Simulation summary

Formula  Functional  Remark  High-frequency dielectric constant ε$_∞$  Static permittivity ε$_s$
Si$_{0.72}$Ca$_{0.17}$Mg$_{0.11}$O$_{0.545}$N$_{0.784}$ glass  r²SCAN+rVV10  a learned potential made the glass  3.43  9.70
80Ta$_2$O$_5$·12Al$_2$O$_3$·8Nb$_2$O$_5$ glass  r²SCAN+rVV10  a learned potential made the glass  4.14  17.9
50Lu$_2$O$_3$-50Ta$_2$O$_5$ glass (mol%)  r²SCAN+rVV10  a learned potential made the glass  4.09  18.7
62Al$_2$O$_3$·31La$_2$O$_3$·7Sc$_2$O$_3$ glass  r²SCAN+rVV10  a learned potential made the glass  3.38  14.5